| crystal | symmetry | method | result |
|---|---|---|---|
| SiSe2 | Ibam | PBE+D3 | volume of the conventional unit cell (Z = 4) 334.6 Å³ |
| CuH | P63mc | rev-vdW-DF2 | conventional cell volume (Z = 2) 32.12 Å³; volume per atom 8.030 Å³ |
| HfZrPt2Se4Te4 | C2/m | optB88-vdW | unit-cell volume (24 atoms) 635.1 Å³; volume per atom 26.46 Å³ |
| zincblende CdSe | - | optB88-vdW | volume of the conventional unit cell 235.1 Å³; number of formula units Z 4 |